Simulation summary

According to r²SCAN, BaNi9P5 [P6_3/mmc] has an elastic constant (C11) of 274 GPa, an elastic constant (C12) of 104 GPa, an elastic constant (C13) of 131 GPa, an elastic constant (C33) of 250 GPa and an elastic constant (C44) of 81.5 GPa.

At the r2SCAN+D3(BJ) level, a sheet of NbMo2S2Se4 [Cm] (1 layer) shows a work function of 5.65 eV.

According to r2SCAN+rVV10, SnTcBr6 [C2/m] has an energy above hull of 34 meV/atom, a cohesive energy of 3.01 eV/atom, a density of 4.76 g/cm³ and a formation energy with spin-orbit coupling of -0.626 eV/atom.

According to optPBE-vdW, Mg2Nb2O7 [C2/m] has a hole mass (harmonic mean over directions) of 1.586 m_e.

According to r²SCAN, Sr2Pd6Ge [C2/m] has a resistivity times mean free path along worst axis of 30.4 ×10⁻¹⁶ Ω m².

At the r2SCAN+U level, Cr(SO4)F [P-1] (at 300 K) shows a frequency below which heat is carried in 100 nm grains (50%) of 103 cm-1 and a frequency below which heat is carried in 100 nm grains (90%) of 371 cm-1.

At the r²SCAN level, GaAl3As3Sb [Amm2] shows a mean electron effective mass of 0.09 electron masses.

According to r²SCAN, LaZrPd4Al2 [P-6m2] has a mean interband ε2 from 800 to 2500 nm of 27.

At the r²SCAN level, GdAsS [Pnma] shows a largest spin moment within a sphere of 6.99 μB and a best other order less best altermagnet of -5.9 meV per magnetic atom.

At the GGA-PBEsol level, the (110) surface of SrAu3Sn2 [C2/m] (9.2 Å film) shows a density of states within about 0.2 eV of the Fermi level of 0.332 states/eV per atom.

At the GGA-PBEsol level, a (100)-oriented surface of MgTiIrPt [I-4m2] (6.2 Å film) shows a work function of 4.46 eV.

At the r²SCAN level, EuBiW2O9 [Pnma] shows a field gradient Vzz (Bi) of -39.0 ×10²¹ V/m², a field gradient's asymmetry (Bi) of 0.48, a quadrupole coupling size (Bi) of 398 MHz and a highest NQR line (Bi) of 65.1 MHz.

According to r²SCAN, NbIrAuZn [P4mm] has a states at Fermi level with spin-orbit coupling of 0.43 per eV per atom.

At the r²SCAN level, triclinic magnesium pyrovanadate shows an electronic permittivity by r2SCAN of 3.98.

At the r²SCAN level, Mg3ZnGa3 [C2/m] shows a mean Bader basin volume (Mg) of 7.3 Å³, a mean Bader basin volume (Zn) of 21.9 Å³ and a mean Bader basin volume (Ga) of 29.6 Å³.

According to HSE, a W atom occupying a Si site (W_Si) in non-crystalline Si3N4 (mean over sites) (remark: this method missed its lab check in oxides; a learned potential made the glass) has a vertical level above valence band (charge 0 to -1) of 3.89 eV, a vertical level below conduction band (charge 0 to -1) of 0.33 eV, a vertical level above valence band (charge -1 to 0) of 1.51 eV and a vertical level below conduction band (charge -1 to 0) of 2.71 eV.

At the r²SCAN level, K2Ba3Ta2W2O15 [P-3m1] (temperature: 300) shows a lattice thermal conductivity along c at 300 K by the Boltzmann equation in r2SCAN of 0.99 W/(m K).

At the HSE level, the XPS Sr 3d5/2 signal of n = 2 Ruddlesden–Popper Sr3Ti2O7 shows a binding energy from the valence band top of 129.57 eV.

According to r²SCAN, Ta3Cr [P4/mmm] has a colour CIELAB (L*) of 77, a colour CIELAB (a*) of 2, a colour CIELAB (b*) of 0.00 and a colour CIELAB (C*) of 2.

According to GGA-PBEsol, a (010)-oriented surface of discandium trisulfide (Sc2S3) [Fddd] (5.1 Å film) has a surface ionization energy of 5.74 eV.

At the r²SCAN level, NbRh2Pt6 [P4_2/mnm] shows a states at the Fermi level per eV per atom of its element (Nb 4d) of 0.24, a states at the Fermi level per eV per atom of its element (Rh 4d) of 1.37 and a states at the Fermi level per eV per atom of its element (Pt 5d) of 0.84.

According to r²SCAN, Ca3In2P4 [Pnnm] (at 300 K) has a median speed (heat carriers along the best direction) of 2.5 km/s and a median lifetime (heat carriers along the best direction) of 8.0 ps.

At the r²SCAN level, NaLi2YCl6 [R3] shows a nearest neighbours (Li–Cl) of 2.48 Å, a nearest neighbours (Y–Cl) of 2.64 Å and a nearest neighbours (Na–Cl) of 2.73 Å.

At the r2SCAN+rVV10 level, In7SnBi5 [Cm] shows an electrons per atom (filled shells, In 5s) of 1.3, a band centre from the Fermi level (filled shells, In 5s) of -5.00 eV, an electrons per atom (filled shells, In 5p) of 1.8, an electrons per atom (filled shells, Sn 5s) of 1.7, a band centre from the Fermi level (filled shells, Sn 5s) of -6.60 eV and an electrons per atom (filled shells, Sn 5p) of 2.4.

At the r²SCAN level, Ca2BiIrO6 [P2_1/c] (remark: has imaginary modes; may be too low, without LO-TO splitting) shows a highest phonon frequency of 622 cm-1.

At the HSE level, Ba2SrSc4O9 [R-3m] shows a density of 5.040 g/cm³, a mean distance to the nearest neighbour of 2.177 Å, a lattice constant a of 5.743 Å, a lattice constant c of 23.74 Å, a mean distance from Ba to its 9 nearest neighbours of 2.833 Å and a mean distance from Sr to its 9 nearest neighbours of 2.955 Å.

At the r²SCAN level, Sr6Si2Bi [Immm] shows a nearest neighbours (Si–Si) of 2.42 Å, a nearest neighbours (Sr–Si) of 3.18 Å and a nearest neighbours (Sr–Bi) of 3.52 Å.

At the r²SCAN level, VNi6Pt [P-6m2] shows a unscreened plasma energy of free electrons of 3.58 eV, a plasmonic quality −ε1/ε2 at 633 nm of 0.37, a sunlight absorbed by an opaque piece of 30 %, a daylight through a 10 nm film of 15 %, a width of hyperbolic range of 0.00 eV and a mean interband ε2 from 800 to 2500 nm of 69.

According to BEEF-vdW, CuAl [Pm-3m] (+2.4% biaxial strain in the (001) plane, other dimensions held) has a lowest optical phonon at the zone centre (negative if imaginary) of 213.9 cm⁻¹.

According to r2SCAN with HSE06 band edges, TiCu2Al on 4H-SiC(000-1) (remark: this method failed its lab check) has an electron barrier of 1.51 eV and a hole barrier of 1.62 eV.

According to GGA-PBEsol, La2Rh2Au [P2/m] has a lattice constant a of 3.930 Å, a lattice constant b of 3.870 Å, a lattice constant c of 7.541 Å, a density of 10.21 g/cm³, a mean distance to the nearest neighbour of 2.766 Å and a mean distance from Au to its 2 nearest neighbours of 2.733 Å.

According to PET-OMat-S (machine-learned potential), Rb2K2CdSb2 [R-3m] has a shear modulus (Hill average) of 6.31 GPa, a Young's modulus (Hill average) of 15.83 GPa, an elastic constant C11 of 20.68 GPa, an elastic constant C12 of 6.66 GPa, an elastic constant C13 of 4.05 GPa and an elastic constant C33 of 26.16 GPa.